Simulation summary

| Formula | Method | Mass density [g/cc] | Energy relative to the most stable decomposition products [meV/atom] |
|---|---|---|---|
| perovskite Mn$_2$CrSbO$_6$ | r2SCAN+U | 5.92 | 20 |